{"formula": "ZnCoF5", "sg": "P-1", "xc": "r2SCAN+U", "distance between the nearest cobalt and fluorine atoms [Å]": 1.83, "distance between the nearest zinc and fluorine atoms [Å]": 1.96}
{"formula": "NbMoS₂Se₂", "sg": "Pm", "xc": "DFT-LDA", "N(E) within ~0.4 eV of E_F [states/eV per atom]": 0.383}
{"formula": "RbHg₂FeF₈", "sg": "P1̄", "xc": "r2SCAN+U", "distance to the convex hull [meV atom⁻¹]": 72, "density [g/cc]": 5.90, "heat of formation with spin-orbit effects included [eV per atom]": -2.153}
{"formula": "Fr₈HfZrTe₈", "sg": "Amm2", "xc": "PET-MAD-S 1.6 (machine-learned potential)", "formation energy [eV per atom]": -1.18}
{"formula": "CaIrO₃", "sg": "Cmcm", "xc": "SCAN", "formation energy [eV per atom]": -1.93}
{"formula": "Rh6CuIn5", "sg": "Cmmm", "xc": "r2SCAN meta-GGA", "real part of the dielectric function at 633 nm": -0.57, "dielectric loss factor ε″ at 633 nm wavelength": 21}
{"formula": "Y₅Sn₃C", "sg": "P6₃/mcm", "xc": "r2SCAN meta-GGA", "saturation magnetisation μ_0M_s [T]": 0.026, "electron spin polarisation at ε_F [%]": 0.0}
{"formula": "BiIn₂GaS₆", "sg": "P2₁/m", "case": "temp. 300 K", "xc": "r2SCAN+rVV10", "single-grain lattice thermal conductivity κ_l (a axis, 100 nm grain) [W/mK]": 0.74, "b-axis lattice thermal conductivity of a single 100 nm grain [W/mK]": 3.0, "κ_L along c in a single 100 nm grain [W/mK]": 0.79}
{"formula": "CaLa₂YIr", "sg": "P4/mmm", "xc": "r2SCAN meta-GGA", "Im ε_inter at ħω = 0.5 eV": 47, "Im ε_inter at ħω = 0.75 eV": 35, "Im ε_inter at ħω = 1 eV": 30, "Im ε_inter at ħω = 1.25 eV": 26, "Im ε_inter at ħω = 1.5 eV": 17, "Im ε_inter at ħω = 2 eV": 16}
{"formula": "Sb₄Se₃S₃", "sg": "P2₁/m", "case": "Sb 3d5/2 level", "xc": "HSE06 hybrid DFT", "electron binding energy with the valence band edge E_v taken as zero [eV]": 525.80}
{"formula": "MoF₃", "sg": "R3̄c", "xc": "r2SCAN+U", "distance to the convex hull [meV atom⁻¹]": 0.0, "density [g/cc]": 4.48, "experiment": "density 4.64 g/cm³ (hexagonal, 298 K)"}
{"formula": "amorphous silicon yttrium boron oxynitride (Si₀.₅₂Y₀.₂₈B₀.₂O₀.₇₃₈N₀.₆₈₁)", "xc": "r2SCAN+rVV10", "remark": "a learned potential made the glass", "harmonic c_V at 500 K [J g⁻¹ K⁻¹]": 0.759, "harmonic c_V at 600 K [J g⁻¹ K⁻¹]": 0.807}
{"formula": "Fe₄Ni₅Zn", "sg": "P4/m", "xc": "r2SCAN meta-GGA", "density [g/cc]": 8.58, "decomposition energy (negative if stable) [meV atom⁻¹]": 33, "cohesive energy of the solid [eV per atom]": 4.43, "electronic DOS g(E_F) [per eV per atom]": 0.50}
{"formula": "YScO₂", "sg": "R3̄m", "xc": "r2SCAN meta-GGA", "lattice parameter along the a axis [Å]": 3.559, "c lattice constant [Å]": 18.28, "density [g/cc]": 4.121, "average nearest-neighbour interatomic distance [Å]": 2.085, "average bond length from Y to its 6 closest atoms [Å]": 2.300}
{"formula": "CuTaS₃", "sg": "Pnma", "case": "valence-band holes", "xc": "r2SCAN + SOC", "remark": "The undoped crystal's own electrons and holes change the coefficient by 10 μV/K or more up to 10¹⁹ per cm³ at 600 K and up to 10²⁰ at 900 K, and the second set's often at heavier doping and lower temperature too. Those values, of which some even have their sign reversed, hang on the gap, and on giving electrons and holes the same relaxation time. r2SCAN usually makes a gap too narrow", "thermopower S with 1e+19 carriers/cm³ at 900 K [uV/K]": 132, "thermopower S with 1e+20 carriers/cm³ at 900 K [uV/K]": 350, "thermopower S with 1e+21 carriers/cm³ at 900 K [uV/K]": 180}
{"formula": "NaZn₆Al₁₇Te₃₂", "sg": "P4̄", "xc": "HSE06 hybrid DFT", "calculated band gap [eV]": 2.43}